Crystal  Symmetry  System  expt.  Method  Remark  Result
LaNi2Al  No. 51  -  -  r2SCAN  -  average Bader volume of La 22.1 Å^3; average Bader volume of Ni 16.2 Å^3; average Bader volume of Al 17.1 Å^3
Cu2SO4  No. 70  -  density = 3.605 g/cm³  r2SCAN+rVV10  -  energy above hull (E_hull) 86 meV per atom; atomization energy per atom 4.25 eV per atom; volumetric mass density 4.36 g/cc
W3Mo4  No. 139  -  -  r2SCAN  -  density of states at the Fermi level with spin-orbit coupling 0.52 per eV per atom
BiSn5Se7  Cmcm  119Sn Mössbauer spectrum  -  r2SCAN+rVV10  -  ⟨δ⟩ relative to CaSnO3 or SnO2 3.42 mm/s
InSbS  Cm  -  -  r2SCAN+rVV10  -  stiffness coefficient c11 71.1 GPa; stiffness coefficient c12 22.9 GPa; stiffness coefficient c13 20.5 GPa; stiffness coefficient c22 96.8 GPa; stiffness coefficient c23 24.9 GPa; stiffness coefficient c33 36.9 GPa
BaLa2VO5  Immm  -  -  r2SCAN+U  -  theoretical band gap Eg 0.31 eV
Li2SrCu2N2  No. 141  -  -  r2SCAN shifted to the HSE06 gap  -  ordinary index no at 589 nm (E ⊥ c) 3.02; refractive index n in the crystallographic c direction at λ = 589 nm 2.71
Sn3Cd3Se2Te4  No. 8  -  -  r2SCAN+rVV10  -  theoretical band gap Eg 0.00 eV
amorphous 43.9Nb2O5–56.1SiO2 (mol%)  -  -  -  r2SCAN+rVV10  a learned potential made the glass; the cells have voids  Cahill minimum lattice thermal conductivity at 300 K 0.75 W m⁻¹ K⁻¹; Cahill-Pohl minimum thermal conductivity at high temperature 0.80 W m⁻¹ K⁻¹; longitudinal sound speed cL 4.17 km s⁻¹; transverse speed of sound 2.46 km s⁻¹
LaScPt2Ga  No. 119  -  -  r2SCAN  -  La 5d contribution to N(EF) in states per eV per La atom 0.94; La 4f contribution to N(EF) in states per eV per La atom 0.13; Sc 3d contribution to N(EF) in states per eV per Sc atom 1.04; Pt 5d contribution to N(EF) in states per eV per Pt atom 0.27; Ga 4s contribution to N(EF) in states per eV per Ga atom 0.062; Ga 4p contribution to N(EF) in states per eV per Ga atom 0.80
C18H14N2O  No. 15  -  -  r2SCAN+rVV10  -  energy above hull (E_hull) 234 meV per atom; atomization energy per atom 5.25 eV per atom; volumetric mass density 1.38 g/cc
InGe2Bi  No. 122  -  -  r2SCAN+rVV10  -  elongation of the Wulff shape 1; flatness of the Wulff polyhedron 1.06; degree of sphericity of the equilibrium crystal habit 0.96
MgZnS2  Pna21  +0.5% biaxial strain in the (001) plane  -  r2SCAN  -  lowest zone-center optical phonon frequency (negative if imaginary) 75.80 1/cm; ε∞ (isotropic average) 4.483; static refractive index n(0) averaged over directions 2.117
TaNi9In2  No. 123  -  -  r2SCAN  -  Ta 5d PDOS per atom integrated over occupied states 4.1; EF-referenced center of mass of the occupied Ta 5d partial DOS -3.47 eV; Ni 3d PDOS per atom integrated over occupied states 8.9; EF-referenced center of mass of the occupied Ni 3d partial DOS -1.82 eV; In 5s PDOS per atom integrated over occupied states 1.3; EF-referenced center of mass of the occupied In 5s partial DOS -6.65 eV
AlSiS  No. 166  -  -  PBEsol on HSE06 bands + SOC  -  isotropically averaged electron mobility μe at 300 K 55.19 cm²/Vs; μe in the basal plane at 300 K 60.11 cm²/Vs; μe along c at 300 K 45.34 cm²/Vs; direction-averaged hole drift mobility at 300 K 84.95 cm²/Vs; μh,ab (300 K) 127.4 cm²/Vs; 300 K hole mobility along the crystallographic c axis 0.000 cm²/Vs
Sr4SnTe5  No. 139  -  -  r2SCAN  -  mean atomic volume 36.8 Å^3/atom
Hf2Fe3Ir  P63/mmc  -  -  r2SCAN  -  interband imaginary permittivity ε″ at 3 eV 17; interband imaginary permittivity ε″ at 5 eV 8.9
BaSrIrO4  I4mm  -  -  r2SCAN  -  transport spin polarization Pt -94 %
ordered ZnS0.4Se0.2Te0.4  No. 8  ε_biax = +1% in the (001) plane  -  r2SCAN  -  lowest zone-center optical phonon frequency (negative if imaginary) 53.55 1/cm
SnPtS2Te2  No. 156  -  -  r2SCAN+D3(BJ)  -  lowest zone-center optical phonon frequency (negative if imaginary) 25.05 1/cm
Y4ZrCu5  P4/mmm  -  -  r2SCAN  -  Y 4d PDOS per atom integrated over occupied states 2.3; EF-referenced center of mass of the occupied Y 4d partial DOS -1.99 eV; Zr 4d PDOS per atom integrated over occupied states 3.2; EF-referenced center of mass of the occupied Zr 4d partial DOS -2.00 eV; Cu 3d PDOS per atom integrated over occupied states 9.7; EF-referenced center of mass of the occupied Cu 3d partial DOS -3.22 eV
ScMn2GaGe  No. 107  double counting: fixed, kelvin: 600  -  r2SCAN+DMFT at 600 K with a fixed double counting, paramagnetic  -  DMFT gap in the paramagnetic phase 0.0 eV
ordered Ba0.8Sr0.2O  No. 87  N substitutional on O, 2b site (0, 0, 0.5), under growth conditions most favorable to the defect  -  r2SCAN with HSE06 band edges  -  ΔHf (EF = E_VBM + Eg/2) 1.14 eV
Ti4Ta2C3As3  No. 15  -  -  r2SCAN  -  average Bader volume of Ti 9.0 Å^3; average Bader volume of Ta 12.6 Å^3; average Bader volume of C 13.2 Å^3; average Bader volume of As 20.7 Å^3